First-principles data

Q: What does PBEsol+SOC give for SmMn2Sn2 (space group I4/mmm)?
A: The density of states within about 0.2 eV of the Fermi level is 2.385 states/eV per atom, the largest spin moment on one atom is 5.419 μB and the largest orbital moment on one atom, in size is 1.902 μB.

Task: estimate the r²SCAN result for Hf2MoAu (space group P4/mmm).
Answer: density of states within about 0.2 eV of the Fermi level 0.725 states/eV per atom and mean Fermi velocity 4.268 10⁵ m/s

Task: estimate the r²SCAN result for AgCu2Pt (space group Ama2).
Answer: density of states within about 0.2 eV of the Fermi level 0.321 states/eV per atom

Q: What does GGA-PBEsol give for Ca4SnAs (space group P4/mmm)?
A: The density of states within about 0.2 eV of the Fermi level is 0.464 states/eV per atom, the shear modulus (Hill average) is 21.78 GPa, the Young's modulus (Hill average) is 54.77 GPa, the elastic constant C11 is 65.90 GPa, the elastic constant C12 is 30.63 GPa and the elastic constant C13 is 16.49 GPa.

Q: What does r2SCAN+rVV10 give for ZrVS2Se2 (space group P-6m2)?
A: The density of states within about 0.2 eV of the Fermi level is 0.203 states/eV per atom, the spin polarisation near the Fermi level is 60.05 % and the largest spin moment on one atom is 1.335 μB.

Task: estimate the r²SCAN result for Sc2Ti6N (space group Fm-3m).
Answer: density of states within about 0.2 eV of the Fermi level 1.195 states/eV per atom

Q: What does optB88-vdW give for Ga3BNAs3 (space group Cm)?
A: The density of states within about 0.2 eV of the Fermi level is 0.078 states/eV per atom.

Task: estimate the HSE result for HfCuGa (space group P-62m).
Answer: density of states within about 0.2 eV of the Fermi level 0.199 states/eV per atom, shear modulus (Hill average) 83.73 GPa, Young's modulus (Hill average) 208.5 GPa, elastic constant C11 242.9 GPa, elastic constant C12 75.87 GPa and elastic constant C13 96.69 GPa

Q: What does r2SCAN+rVV10 give for NiBi (space group Cmcm)?
A: The density of states within about 0.2 eV of the Fermi level is 0.577 states/eV per atom and the mean Fermi velocity is 5.744 10⁵ m/s.

Q: What does WC give for Hf2NiAl3 (space group R-3m)?
A: The density of states within about 0.2 eV of the Fermi level is 0.878 states/eV per atom.

Task: estimate the HSE12 result for a (001) film of Pd4Au5 (about 12 Å thick ({100} on the underlying cubic axes), with Zn for the outermost Au).
Answer: density of states within about 0.2 eV of the Fermi level 0.236 states/eV per atom

Q: What does HSE03 give for Ce2Ru2Al2C (space group C2/m)?
A: The density of states within about 0.2 eV of the Fermi level is 0.500 states/eV per atom, the spin polarisation near the Fermi level is 0.59 % and the largest spin moment on one atom is 0.944 μB.

Q: What does r²SCAN give for Zr3Nb3Ir2 (space group R32) (on the lattice of Ti3Nb3Ir2)?
A: The density of states within about 0.2 eV of the Fermi level is 0.700 states/eV per atom.

Task: estimate the BEEF-vdW result for PrAl2Si2 (space group P-3m1).
Answer: density of states within about 0.2 eV of the Fermi level 1.108 states/eV per atom, spin polarisation near the Fermi level 80.57 % and largest spin moment on one atom 2.141 μB

Task: estimate the HSE result for Zr2Ti2CN3 (space group R3m) (+2.4% uniaxial strain along [0001]).
Answer: density of states within about 0.2 eV of the Fermi level 0.269 states/eV per atom

Task: estimate the WC result for A15 Cr3Ge (-3% biaxial strain in the (111) plane).
Answer: density of states within about 0.2 eV of the Fermi level 0.735 states/eV per atom

Task: estimate the MS-B86bl result for Ti2N (space group P-3m1).
Answer: density of states within about 0.2 eV of the Fermi level 0.962 states/eV per atom and mean Fermi velocity 2.325 10⁵ m/s

Q: What does HSE give for MoP (space group P-6m2) (+0.5% biaxial strain in the (0001) plane)?
A: The density of states within about 0.2 eV of the Fermi level is 0.298 states/eV per atom, the mean Fermi velocity is 7.687 10⁵ m/s, the energy relative to the unstrained cell is 1.033 meV/atom and the mean in-plane stress, positive in tension is 2.221 GPa.

Q: What does HSE give for Fe3Co4Ge (space group P4/mmm) (at 8 GPa)?
A: The density of states within about 0.2 eV of the Fermi level is 0.128 states/eV per atom, the spin polarisation near the Fermi level is 98.62 % and the largest spin moment on one atom is 3.318 μB.

Task: estimate the DFT-LDA result for CrGe (space group P213) (+1.5% biaxial strain in the (001) plane).
Answer: density of states within about 0.2 eV of the Fermi level 0.934 states/eV per atom, spin polarisation near the Fermi level 33.65 %, largest spin moment on one atom 0.865 μB, energy relative to the unstrained cell 6.093 meV/atom and mean in-plane stress, positive in tension 5.029 GPa

Q: What does r²SCAN give for WZrSi2 (space group Imm2)?
A: The density of states within about 0.2 eV of the Fermi level is 0.400 states/eV per atom, the mean Fermi velocity is 4.843 10⁵ m/s, the Drude plasma energy (mean over directions) is 3.982 eV and the resistivity times mean free path, ρλ (mean over directions) is 17.73 10⁻¹⁶ Ω m².

Q: What does MS0 give for Sr2FeCuP2 (space group P-6m2) (remark: not the ground state; doubtful: the cell isn't fully relaxed)?
A: The density of states within about 0.2 eV of the Fermi level is 0.421 states/eV per atom, the spin polarisation near the Fermi level is -29.81 % and the largest spin moment on one atom is 2.837 μB.

Q: What does r²SCAN give for a (100) slab of Ba3IrO7 (space group P4/mbm) (7.8 Å film)?
A: The density of states within about 0.2 eV of the Fermi level is 0.412 states/eV per atom and the spin polarisation near the Fermi level is 97.47 %.

Task: estimate the rev-vdW-DF2 result for TaHf7 (space group I4/mmm) (remark: doubtful: the cells may differ in a second way, such as a distortion that only some of them made, so their differences needn't come from the stated change).
Answer: density of states within about 0.2 eV of the Fermi level 1.537 states/eV per atom